Calculations on BiSr<sub>2</sub>SbO<sub>6</sub> (R-3) (at 2 GPa) with MN12-L yield a calculated energy band gap of 3.00 eV.

With DFT (r2SCAN), we obtain for the Zr<sub>4</sub>YN<sub>6</sub> (1 3 0) surface (Cmcm) a workfunction of 2.14 eV.

With hybrid DFT (HSE06), we obtain for thiospinel Cr<sub>4</sub>FeCuS<sub>8</sub> a calculated energy band gap of 1.05 eV.

Calculations on O vacancy in amorphous SnO2 (mean over sites, Fermi level at the valence band's top, against O2 molecules) with DFT (r2SCAN) (remark: the same calculation in HSE06 failed its lab check; a learned potential made the glass; only 2 of 6 sites gave a value) yield a ΔE<sub>f</sub> (charge state -2) of 7.68 eV.

Calculations on CdCu<sub>2</sub>GeS<sub>2</sub>Se<sub>2</sub> (Fmm2) with hybrid DFT (HSE06) yield a calculated minimum direct band gap of 1.254 eV, a direction-averaged hole mass m<sub>h</sub> (harmonic mean) of 0.389 m_e, a Voigt–Reuss–Hill shear modulus of 27.07 GPa, a Hill Young's modulus E<sub>H</sub> of 71.32 GPa, a Hill-averaged Poisson ratio of 0.317 and a longitudinal wave velocity of the polycrystalline aggregate of 4.448 km/s.

Calculations on Pu<sub>3</sub>Cs<sub>2</sub>O<sub>6</sub> (C2/m) with r2SCAN+U yield a Bader volume averaged over Cs sites of 34.1 Å3, a Bader volume averaged over Pu sites of 18.6 Å3 and a Bader volume averaged over O sites of 16.7 Å3.

Calculations on InBiS<sub>2</sub> (C2/m) with r2SCAN + SOC (remark: The undoped crystal's own electrons and holes change the coefficient by 10 μV/K or more up to 10²⁰ per cm³ at 300 K, up to 10²⁰ at 600 K and up to 10²⁰ at 900 K, and the second set's often at heavier doping and lower temperature too. Those values hang on the overlap, and on giving electrons and holes the same relaxation time. r2SCAN can close a real gap. HSE06 gives these bands no gap) yield an undoped electrical conductivity over relaxation time along the best-conducting direction at 300 K of 62 ×10¹⁸ per Ω m s, an undoped electrical conductivity over relaxation time along the best-conducting direction at 600 K of 66 ×10¹⁸ per Ω m s, an undoped electrical conductivity over relaxation time along the best-conducting direction at 900 K of 74 ×10¹⁸ per Ω m s, a relaxation-time-normalized conductivity at 300 K (undoped, second-highest principal value) of 26 ×10¹⁸ per Ω m s, a relaxation-time-normalized conductivity at 600 K (undoped, second-highest principal value) of 27 ×10¹⁸ per Ω m s and a relaxation-time-normalized conductivity at 900 K (undoped, second-highest principal value) of 28 ×10¹⁸ per Ω m s.

Calculations on ZnMg<sub>6</sub>O<sub>7</sub> (R-3m) with DFT-PBEsol yield an elastic stiffness coefficient c<sub>13</sub> of 74.94 GPa, an elastic stiffness coefficient c<sub>33</sub> of 344.2 GPa, an elastic stiffness coefficient c<sub>44</sub> of 99.62 GPa, a Hill-averaged Poisson ratio of 0.220, a longitudinal wave velocity of the polycrystalline aggregate of 8.789 km/s and a transverse elastic wave velocity in the polycrystal of 5.266 km/s.

Calculations on the sulfur vacancy (VS) in rock-salt calcium monosulfide with r2SCAN with HSE06 band edges (remark: further charges may be stable) yield a zero-phonon line for electron capture in charge state +2 of 1.84 eV, a relaxation energy E<sub>rel</sub> (electron capture, initial charge +2) of 0.53 eV, a mean energy of the phonons coupled to electron capture by a center of charge +2 of 31 meV, a Huang–Rhys factor (lower bound) for electron capture in the +2 charge state of 17.1, a classical barrier for nonradiative electron capture in the +2 charge state of 0.82 eV and a PL peak position for radiative electron capture by the +2 charge state of 1.32 eV.

Calculations on BaIn6 (Cmcm) with DFT (r2SCAN) yield a CIE 1976 lightness of 85, a CIELAB red-green coordinate a* of 0.00, a b* value of -1 and a chroma C* of 1.

Calculations on holes in HgGa4Sb4Te (R3m) with r2SCAN + SOC (remark: The undoped crystal's own electrons and holes change the coefficient by 10 μV/K or more up to 10¹⁸ per cm³ at 300 K, up to 10¹⁹ at 600 K and up to 10¹⁹ at 900 K, and the second set's often at heavier doping and lower temperature too. Those values, of which some even have their sign reversed, hang on the gap, and on giving electrons and holes the same relaxation time. r2SCAN can close a real gap. HSE06 gives these bands a gap of 0.34 eV) yield a thermoelectric power at 900 K and a carrier density of 1e+18 cm⁻³ of -149 μV/K and a thermoelectric power at 900 K and a carrier density of 1e+20 cm⁻³ of 153 μV/K.

With r2SCAN+U+rVV10, we obtain for CsZnTiCl6 (C2) an electric field gradient V<sub>zz</sub> at Cs of -7.89 ×10²¹ V/m², a Cs quadrupolar asymmetry parameter η<sub>Q</sub> of 0.02, a magnitude of e²qQ/h at the Cs site of 0.654 MHz, a Cs NQR frequency ν<sub>NQR</sub> (highest line) of 0.140 MHz, an electric field gradient V<sub>zz</sub> at Zn of -0.44 ×10²¹ V/m² and a Zn quadrupolar asymmetry parameter η<sub>Q</sub> of 0.94.

With r2SCAN+rVV10, we obtain for Bi<sub>4</sub>Ga<sub>4</sub>CdS (R3m) a reflectivity (450 nm) of 39 %, a reflectivity (550 nm) of 37 %, a reflectivity (633 nm) of 44 % and a reflectivity (650 nm) of 45 %.

Calculations on Co<sub>4</sub>Nb<sub>3</sub>B<sub>7</sub> (Cmcm) with DFT (r2SCAN) yield an E<sub>f</sub> of -0.57 eV atom⁻¹.

Calculations on PbGe<sub>2</sub>S<sub>6</sub> (Fdd2) with DFT (r2SCAN) yield a Θ<sub>D</sub> (elastic) of 166.2 K.

Calculations on protonated hexatitanate (C2/m) (at 300 K) with DFT (r2SCAN) yield a phonon frequency below which 50% of the heat is carried for a grain size of 100 nm of 83 cm^-1 and a phonon frequency below which 90% of the heat is carried for a grain size of 100 nm of 310 cm^-1.